r2SCAN+U run on CaCuFeLaO6 (No. 7) finished: energy above the hull (EAH) = 47 meV atom⁻¹, N(EF) = 0.15 per eV per atom, unrenormalised electronic heat capacity coefficient = 3.5 mJ/(mol K²), volumetric mass density = 5.83 g/cm3
r2SCAN, harmonic run on calcium orthostannate (Ca2SnO4) (No. 189) finished: r2SCAN phonon frequency averaged over all modes = 324 1/cm, zero-point energy EZP from r2SCAN phonons = 60.3 meV atom⁻¹, r²SCAN-calculated S_vib at 298 K = 140.7 J/(mol K) [observed: Ca2SnO4 (Pbam): standard entropy = 128.3 J/(mol K) (298 K)]
DFT-r2SCAN run on MnNiZn2 (No. 225) finished: energy above the hull (EAH) = 24 meV atom⁻¹, atomization energy per atom = 2.89 eV/atom, N(EF) = 0.36 per eV per atom, unrenormalised electronic heat capacity coefficient = 3.40 mJ/(mol K²), volumetric mass density = 8.00 g/cm3
DFT-r2SCAN run on NPtTi2V (No. 123) finished: energy above the hull (EAH) = 0.0 meV atom⁻¹, atomization energy per atom = 6.15 eV/atom, N(EF) = 0.29 per eV per atom, unrenormalised electronic heat capacity coefficient = 3.45 mJ/(mol K²), volumetric mass density = 8.96 g/cm3, heat of formation with spin-orbit effects included = -1.248 eV/atom
DFT-r2SCAN run on Cu7Ni4Zn (No. 2) finished: energy above the hull (EAH) = 45 meV atom⁻¹, atomization energy per atom = 3.94 eV/atom, N(EF) = 0.59 per eV per atom, unrenormalised electronic heat capacity coefficient = 16.6 mJ/(mol K²), volumetric mass density = 9.24 g/cm3
r2SCAN+U+rVV10 run on Cl12Cu3PuRb4 (No. 69) finished: energy above the hull (EAH) = 41 meV atom⁻¹, N(EF) = 0.07 per eV per atom, unrenormalised electronic heat capacity coefficient = 3.4 mJ/(mol K²), volumetric mass density = 3.95 g/cm3, heat of formation with spin-orbit effects included = -1.686 eV/atom
PBEsol+DMFT run on MnGaAl3 (Imma), +0.75% biaxial strain in the (001) plane finished: Sommerfeld coefficient γ = 11.950 mJ/(mol K²)
DFT-r2SCAN run on CrFeMnSe4 (No. 91) finished: energy above the hull (EAH) = 38 meV atom⁻¹, atomization energy per atom = 3.76 eV/atom, N(EF) = 0.06 per eV per atom, unrenormalised electronic heat capacity coefficient = 1.05 mJ/(mol K²), volumetric mass density = 5.28 g/cm3
DFT-r2SCAN run on AgPd2Pt (No. 160) finished: energy above the hull (EAH) = 38 meV atom⁻¹, atomization energy per atom = 4.21 eV/atom, N(EF) = 0.98 per eV per atom, unrenormalised electronic heat capacity coefficient = 9.28 mJ/(mol K²), volumetric mass density = 13.8 g/cm3, heat of formation with spin-orbit effects included = -0.030 eV/atom
DFT-r2SCAN run on Ni2Ga with Sn on 4 of 8 Ga sites finished: relative formation volume ΔVf/V_elements = -15.46 %, energy of formation ΔEf = -0.2150 eV/atom, formation energy relative to competing phases = 0.0716 eV/atom
DFT-r2SCAN run on Au4Sb (No. 87) finished: energy above the hull (EAH) = 107 meV atom⁻¹, atomization energy per atom = 3.16 eV/atom, N(EF) = 0.26 per eV per atom, unrenormalised electronic heat capacity coefficient = 3.10 mJ/(mol K²), volumetric mass density = 15.88 g/cm3, heat of formation with spin-orbit effects included = 0.101 eV/atom
PBEsol+DMFT run on CTaTi (No. 160) finished: Sommerfeld coefficient γ = 4.989 mJ/(mol K²)